{"formula": "211 MAX phase AlTi2C", "case": "absolute temperature 300 K", "xc": "DFT (r2SCAN)", "cubic anharmonicity of the forces at classical thermal amplitudes as a percentage of the harmonic term": 12, "% of heat-carrying phonon scattering from 4ph processes": 15, "percentage of lattice thermal conductivity from wave-like tunnelling": 0.00}